When a niobium vacancy defect (VNb) in NbS4 [No. 15] is calculated with r²SCAN+rVV10 with HSE06 band edges (remark: further charges may be stable; From another starting structure this defect rearranged the whole cell, so a lower form exists, its energies are upper limits, and its levels may be wrong), the number of unpaired electrons (q = 0) is 1, the number of unpaired electrons (q = -1) is 2 and the number of unpaired electrons (q = -2) is 1.